Formula	Symmetry	Functional	Mean electron mass [electron masses]
K3LaBi2O6	P-3m1	r²SCAN	0.99